Formula, Symmetry, Theory, Result
Ga8PAs7, Cm, MACE-MPA-0 (machine-learned potential), volume of the conventional unit cell 744.4 Å³; number of atoms in the cell 32
rutile FeF2, -, PBE0, volume of the conventional unit cell (6 atoms) 73.74 Å³
Ni2RhAl3, "P3m1, no. 156", AM05, volume of the conventional unit cell 78.02 Å³; number of formula units Z 1; volume per atom 13.00 Å³
ScNiPdIn, "F-43m, no. 216", r2SCAN, volume of the conventional unit cell (16 atoms) 261.2 Å³
Sn4PbSi3, Pmm2, LDA, volume of the conventional unit cell 230.9 Å³; number of atoms in the cell 8; volume per atom 28.87 Å³
NaCuH2O2, "C2, no. 5", PBEsol, volume of the conventional unit cell (Z = 2) 108.6 Å³
Zr3Ni4Si4, "Immm, no. 71", PBEsol, volume of the conventional unit cell 307.2 Å³; number of formula units Z 2
Sr2ScNbO6, "R-3, no. 148", LC-ωPBE, "volume of the conventional unit cell (hexagonal axes, Z = 3) 389.1 Å³; volume per atom 12.97 Å³"
GaAlP2, "P3m1, no. 156", r2SCAN, volume of the conventional unit cell 81.70 Å³; number of formula units Z 1
TaIr5, "C2/m, no. 12", r2SCAN+rVV10, volume of the conventional unit cell (Z = 2) 174.7 Å³
BN, "F-43m, no. 216", HSE06, volume of the conventional unit cell 46.57 Å³; number of atoms in the cell 8
NiSi2, Pnnm, r2SCAN, volume of the conventional unit cell (6 atoms) 80.76 Å³; volume per atom 13.46 Å³
Cr3O2F4, "P4_2/mnm, no. 136", PBE, volume of the conventional unit cell 203.0 Å³; number of formula units Z 2
GaAl2BSb4, "Amm2, no. 38", r2SCAN, volume of the conventional unit cell (16 atoms) 422.0 Å³
AgGaTe2, I-42d, rev-vdW-DF2, volume of the conventional unit cell 508.2 Å³; number of formula units Z 4
Mn3Fe2Co2, "R3m, no. 160", HSE06, volume of the conventional unit cell (hexagonal axes) 208.5 Å³; number of formula units Z 3
Lu2TiNbO7, "Cmcm, no. 63", MACE-MPA-0 (machine-learned potential), volume of the conventional unit cell (Z = 4) 543.2 Å³
V2CoNi2Si4, "I4mm, no. 107", PBEsol, volume of the conventional unit cell 236.2 Å³; number of formula units Z 2
Hf8Cr, "I4/mmm, no. 139", HSE06, volume of the conventional unit cell (18 atoms) 389.8 Å³
MoPd3, "I4/mmm, no. 139", vdW-DF3-opt2, volume of the conventional unit cell (8 atoms) 118.5 Å³
GeAs2S, "R3m, no. 160", rev-vdW-DF2, "volume of the conventional unit cell (hexagonal axes, Z = 3) 263.4 Å³"
Ga3AlP3As, "Cm, no. 8", PBEsol+D3(BJ), volume of the conventional unit cell 330.4 Å³; number of atoms in the cell 16; volume per atom 20.65 Å³
CsHgBr3, Pm-3m, PET-MAD-S 1.6 (machine-learned potential), volume of the conventional unit cell (Z = 1) 175.1 Å³; volume per atom 35.01 Å³
HfZrCo2Cd, "C2, no. 5", HISS+SOC, volume of the conventional unit cell 167.4 Å³; number of atoms in the cell 10; volume per atom 16.74 Å³
LiCu3TiS4, "P-43m, no. 215", r2SCAN+D4, volume of the conventional unit cell 161.5 Å³; number of formula units Z 1
Ag2TaNbO6, "R-3, no. 148", PET-MAD-S 1.6 (machine-learned potential), "volume of the conventional unit cell (hexagonal axes, 30 atoms) 361.0 Å³"
NaLuSe2, "R-3m, no. 166", PBEsol, "volume of the conventional unit cell (hexagonal axes, Z = 3) 287.7 Å³"
rutile WO2, P42/mnm, r2SCAN, volume of the conventional unit cell 65.93 Å³; number of formula units Z 2
NaReO4, "I4_1/a, no. 88", SevenNet-l3i5 (machine-learned potential), volume of the conventional unit cell (Z = 4) 357.5 Å³
SrIn2, "P6/mmm, no. 191", r2SCAN, volume of the conventional unit cell (3 atoms) 93.18 Å³; volume per atom 31.06 Å³
BiO2, "P4_2/mnm, no. 136", r2SCAN, volume of the conventional unit cell (6 atoms) 92.45 Å³
RaCd2As2, "P-3m1, no. 164", r2SCAN+rVV10, volume of the conventional unit cell 424.5 Å³; number of atoms in the cell 15; volume per atom 28.30 Å³